Q: What does sX-LDA give for Ge4SSeTe2 (space group R3m) (at 3 GPa)?
A: The calculated energy band gap is 0.45 eV.

Task: estimate the HSE06 result for a (10-10) slab of KLiBeF4 (space group P6_3) (top layer LiBeF2, then F, from the bulk band edges).
Answer: surface ionization potential (IP) 10.19 eV

Q: What does PBEsol give for Cu2Ga2Ge (space group P-3m1) (on the lattice of Rh2Ga2Ge)?
A: The ρλ along the c-axis is 9.399 10⁻¹⁶ Ω m².

Task: estimate the r2SCAN+rVV10 result for Y2Sc3Sb2 (space group C2/m).
Answer: nearest-neighbour bond length d(Sc–Sb) 2.89 angstrom and nearest-neighbour bond length d(Y–Sb) 3.12 angstrom

Task: estimate the PET-OMat-S (machine-learned potential) result for La2NiSi3 (space group P-62m).
Answer: Hill shear modulus 28.24 GPa, Hill-averaged Young's modulus 75.65 GPa, C11 101.8 GPa, C12 61.31 GPa, C13 58.39 GPa and C33 157.2 GPa

Q: What does r2SCAN+U give for Ca2NiOsO6 (space group P21/c)?
A: The n(Ni 3d) per atom summed over filled states is 8.2, the occupied Ni 3d band center relative to the Fermi level is -3.65 eV, the n(Os 5d) per atom summed over filled states is 5.1, the occupied Os 5d band center relative to the Fermi level is -5.41 eV, the n(O 2p) per atom summed over filled states is 5.1 and the occupied O 2p band center relative to the Fermi level is -3.75 eV.

Task: estimate the r2SCAN result for BaCd2Ge2 (space group I4/mmm).
Answer: unscreened free-electron (Drude) plasma energy 3.22 eV, unscreened plasma energy (minimum over polarisation directions) 2.83 eV, energy of the lowest-lying plasmon 11.16 eV, solar absorptance of an opaque sample 48 %, T_lum (film thickness 10 nm) 24 % and width of the photon-energy range with hyperbolic dispersion 0.00 eV

Q: What does r2SCAN+rVV10 give for TlLaBr4 (space group C2/c)?
A: The ΔH_f is -1.75 eV atom⁻¹.